DFT results

A neutral Y-site vacancy in YCuO3 (Pbcm) (Y-rich) was studied in r2SCAN, where its unrelaxed E_form equals 15.60 eV and its net magnetic moment change Δμ equals 1 Bohr magnetons.